First-principles data

Task: estimate the SevenNet-l3i5 (machine-learned potential) result for In4NAs3 (Pmm2).
Answer: highest zone-centre vibration of the computed cell 376.6 cm⁻¹

Q: What does r2SCAN meta-GGA give for SnO2 (C2/m)?
A: The highest zone-centre vibration of the computed cell is 761.6 cm⁻¹.

Q: What does r2SCAN meta-GGA give for Cd4Te3S (P-43m)?
A: The highest zone-centre vibration of the computed cell is 234.6 cm⁻¹ and the energy of mixing from CdTe and CdS in the F-43m structure is 27.40 meV/atom.

Task: estimate the r2SCAN meta-GGA result for Bi2Al2Ga3Sb3 (C2).
Answer: highest zone-centre vibration of the computed cell 304.1 cm⁻¹ and energy of mixing from Ga3Al2Sb5 and Ga3Al2Bi5 in the C2 structure 6.187 meV/atom

Q: What does r2SCAN meta-GGA give for MgCdZnSe3 (Cm)?
A: The highest zone-centre vibration of the computed cell is 308.9 cm⁻¹.

Task: estimate the GAM result for Cu2HgSiSe2S2 (Fmm2).
Answer: highest zone-centre vibration of the computed cell 472.9 cm⁻¹ and energy of mixing from Cu2HgSiS4 and Cu2HgSiSe4 in the I-42m structure 3.432 meV/atom

Q: What does r2SCAN+D3(BJ) give for Ti2Zr2Se3S5 (Cm) (remark: doubtful: the cells may differ in a second way, such as a distortion that only some of them made, so their differences needn't come from the stated change)?
A: The highest zone-centre vibration of the computed cell is 350.2 cm⁻¹.

Q: What does r2SCAN meta-GGA give for SnMgO3 (P21/m)?
A: The highest zone-centre vibration of the computed cell is 725.0 cm⁻¹.

Q: What does MACE-MPA-0 (machine-learned potential) give for VNbF6 (I4/mmm) (ε_biax = +4.5% in the (001) plane, all other strains zero)?
A: The highest zone-centre vibration of the computed cell is 490.8 cm⁻¹, the energy relative to the unstrained cell is 38.60 meV/atom and the mean in-plane stress, positive in tension is 6.748 GPa.

Q: What does r2SCAN meta-GGA give for LuYBa2O5 (P1)?
A: The highest zone-centre vibration of the computed cell is 650.9 cm⁻¹ and the energy of mixing from Ba2Lu2O5 and Ba2Y2O5 in the Ima2 structure is 0.042 meV/atom.

Task: estimate the r2SCAN meta-GGA result for FeO2 (P42nm) (under uniaxial strain of -0.8% in the [100] direction).
Answer: highest zone-centre vibration of the computed cell 784.1 cm⁻¹, largest spin moment on one atom 1.708 μB, energy relative to the unstrained cell 0.275 meV/atom and uniaxial stress, positive in tension -1.260 GPa

Task: estimate the PET-OMat-S (machine-learned potential) result for β-tin Ge (I41/amd).
Answer: highest zone-centre vibration of the computed cell 179.2 cm⁻¹

Task: estimate the SevenNet-0 (machine-learned potential) result for RhCoTa (C2/m).
Answer: highest zone-centre vibration of the computed cell 198.4 cm⁻¹ and energy of mixing from TaRh2 and TaCo2 in the C2/m structure 28.61 meV/atom

Q: What does HSE06 hybrid DFT give for Ga3AlAs2Sb2 (C2)?
A: The highest zone-centre vibration of the computed cell is 349.0 cm⁻¹ and the energy of mixing from Al2AsSb and Ga2AsSb in the I-42d structure is 2.470 meV/atom.